Computed values

- mercury beryllium telluride HgBe3Te4 (P-43m): DFT-r2SCAN magnetic moment per formula unit 0.00 μB
- MnSiO3 (Pmma): PBEsol+SOC (remark: not the ground state) magnetic moment 5.00 μB/formula unit
- Ba2CoCuN2 (Pmmm): PBEsol+SOC net magnetic moment 0.00 μB per formula unit
- palladium hafnium oxide PdHf2O6 (Pca2_1): DFT-r2SCAN net moment per formula unit 0.00 μB
- potassium manganese gallium oxide K2Mn3GaO8 (C2/m): PBE+U (remark: another spin order may be lower) magnetic moment per formula unit 10.00 μB
- Zr4MoC4 (I4/m): DFT-r2SCAN magnetic moment per formula unit 0.00 μB
- GaAl(BO3)2 (R-3): r2SCANh magnetic moment 0.00 μB per formula unit
- Ca2IrInO6 (C2/m): MGGAC (remark: another spin order may be lower) net moment m per formula unit 2.0 Bohr magnetons
- LuScTiCo3 (C2/m): vdW-DF (remark: another spin order may be lower) magnetic moment 1.03 μB per formula unit
- lithium gadolinium molybdenum oxide LiGdMo2O8 (P2/c): r2SCAN+U (remark: the magnetic order is undecided) net moment m per formula unit 0.00 Bohr magnetons
- lead tin telluride PbSnTe2 (P4/mmm): r2SCAN+rVV10 net moment m per formula unit 0.00 Bohr magnetons
- L10 FePd (P4/mmm): DFT-PBEsol magnetic moment 3.22 μB/formula unit
- B1 MgO: HSE06+D3 total magnetic moment per formula unit 0.00 μB
- NaHf3P4 (R-3m): DFT-r2SCAN net magnetic moment 0.00 μB/formula unit
- magnesium manganese selenide MgMnSe2 (P-4m2): DFT-r2SCAN magnetic moment 0.00 μB/formula unit
- yttrium tungsten oxide Y2W2O7 (C2/m): r2SCAN+U (remark: the magnetic order is undecided) magnetic moment 0.00 μB per formula unit